First-principles data

According to GGA-PBEsol, ordered Mg₀.₇₅Zn₀.₂₅O (Pmmm) has a lowest ω_opt(Γ) (< 0 if imaginary) of 150.6 cm⁻¹, a direction-averaged lattice contribution to the thermal conductivity at 300 K of 18.77 W/(m·K) and a directionally averaged lattice thermal conductivity at 300 K without isotope scattering of 19.37 W/(m·K).